DFT results

r²SCAN+rVV10 with HSE06 band edges gives 1L-InSe supported on TaN(110) (remark: the sheet didn't stay whole; this method failed a lab check: a barrier's change between two contacts, against spectra) an electron barrier of 1.07 eV and a hole barrier of 1.34 eV.